wolframite-type ScTaO4 in P2/c
functional: r²SCAN
volume of the conventional unit cell (12 atoms): 139.8 Å³

Fe3Pd5 in P4/mmm
functional: GGA-PBEsol
unit cell volume (Z = 1): 108.6 Å³

CsGeBi in P6_3mc
functional: SCAN
cell volume (Z = 2): 232.2 Å³

CuMnF6 in P-1
functional: GGA-PBE
volume of the conventional unit cell (Z = 1): 99.60 Å³

SrCuPF in P4/nmm
functional: r²SCAN
unit-cell volume (8 atoms): 137.0 Å³

Hf2TiSe6 in Immm
functional: SevenNet-0 (machine-learned potential)
remark: doubtful: it relaxed to a cell whose proportions differ from the given one's by over 8%
unit cell volume: 410.4 Å³
number of atoms in the cell: 18

Gd4Ru6O19 in I23
functional: r²SCAN
cell volume: 677.4 Å³
number of atoms in the cell: 58

SrCo2V2O8 in I4_1cd
functional: r2SCAN+U
unit cell volume: 1271 Å³
number of formula units Z: 8

rock-salt LuBi in Fm-3m
functional: r2SCAN+rVV10
volume of the unit cell: 234.6 Å³
number of atoms in the cell: 8
volume per atom: 29.32 Å³

Ba2Nb2O7 in C2/m
functional: r2SCAN+D3(BJ)
cell volume V (22 atoms): 443.0 Å³

Li3IrPd4Cd4In4 in P4/mmm
functional: r2SCAN+rVV10
cell volume (16 atoms): 269.8 Å³

CrB-type YGe
functional: r2SCAN+SOC
cell volume: 181.8 Å³
number of atoms in the cell: 8